Calculated properties

Q: What does r2SCAN+D3(BJ) give for BiAs$_{5}$Se$_{6}$Te$_{3}$ [P3m1]?
A: The volume of the unit cell is 381.2 Å³, the number of formula units Z is 1 and the volume per atom is 25.41 Å³.

Q: What does r2SCAN give for Au$_{7}$Ba$_{2}$Sb [P-4m2]?
A: The unit cell volume (Z = 1) is 247.9 Å³.

Task: estimate the r2SCAN result for PdRuHf$_{2}$ [Fm-3m].
Answer: volume of the conventional unit cell (Z = 4) 279.7 Å³

Q: What does rVV10 give for C$_{7}$H$_{4}$Br$_{2}$O [P2$_{1}$/m]?
A: The cell volume V is 353.2 Å³ and the number of formula units Z is 2.

Task: estimate the PET-OMat-S (machine-learned potential) result for Mg2Cd5Se2Te5 [R3m].
Answer: unit cell volume (hexagonal axes) 1416 Å³ and number of formula units Z 3

Task: estimate the PBEsol result for half-Heusler MnPtSb.
Answer: cell volume (12 atoms) 231.5 Å³

Task: estimate the r2SCAN result for CuSi$_{64}$ [R-3m].
Answer: volume of the unit cell (hexagonal axes, 195 atoms) 3892 Å³ and volume per atom 19.96 Å³

Q: What does r2SCAN give for Pd$_{3}$Ti$_{2}$ [Cmcm]?
A: The unit-cell volume (20 atoms) is 308.2 Å³.

Task: estimate the r2SCAN result for ZrCe$_{2}$S$_{5}$ [Pnma].
Answer: conventional cell volume (32 atoms) 695.7 Å³

Task: estimate the PBE result for wurtzite HgTe [P6$_{3}$mc].
Answer: cell volume V 147.7 Å³, number of formula units Z 2 and volume per atom 36.92 Å³

Task: estimate the r2SCAN result for TiAl3-type Pd$_{3}$V.
Answer: volume of the unit cell (Z = 2) 116.1 Å³

Q: What does r2SCAN50 give for Ga$_{3}$Al$_{2}$N$_{3}$O$_{3}$ [Pmm2]?
A: The unit cell volume is 127.3 Å³ and the number of atoms in the cell is 11.

Q: What does r2SCAN+U+rVV10 give for TiInCl$_{3}$ [C2/m]?
A: The volume of the unit cell (20 atoms) is 515.4 Å³ and the volume per atom is 25.77 Å³.

Q: What does PBE give for Bi$_{2}$ZrCs$_{2}$ [Ibam]?
A: The volume of the unit cell is 1021 Å³ and the number of formula units Z is 4.

Q: What does r2SCAN give for BaB3C3 [P-62m]?
A: The cell volume V is 98.49 Å³ and the number of formula units Z is 1.

Task: estimate the PBEsol result for CuAgCo$_{2}$ [Cm].
Answer: cell volume V (32 atoms) 393.1 Å³

Q: What does N12 give for BiLaO$_{3}$ [C2/m]?
A: The cell volume V is 359.1 Å³ and the number of atoms in the cell is 20.

Task: estimate the mBEEF result for AgCd$_{5}$ [P-6m2].
Answer: conventional cell volume 123.3 Å³ and number of atoms in the cell 6

Q: What does optPBE-vdW give for In$_{3}$BP$_{2}$Sb$_{2}$ [Pmm2]?
A: The volume of the unit cell is 214.9 Å³ and the number of formula units Z is 1.

Q: What does PBE+D3(BJ) give for GaS [R-3m]?
A: The volume of the unit cell (hexagonal axes) is 261.4 Å³ and the number of formula units Z is 6.

Task: estimate the r2SCAN result for MnKSb$_{2}$ [P4/nmm].
Answer: unit cell volume 248.8 Å³ and number of formula units Z 2

Task: estimate the PBE+U result for wolframite-type MoMgO$_{4}$.
Answer: cell volume V (12 atoms) 134.9 Å³

Q: What does PET-OMAD-S+D3(BJ) (machine-learned potential) give for RbICl$_{2}$ [P6$_{3}$/mmc]?
A: The cell volume (8 atoms) is 343.4 Å³.

Task: estimate the AM05 result for Al$_{2}$CuAg [P-6m2].
Answer: cell volume V 58.78 Å³, number of formula units Z 1 and volume per atom 14.69 Å³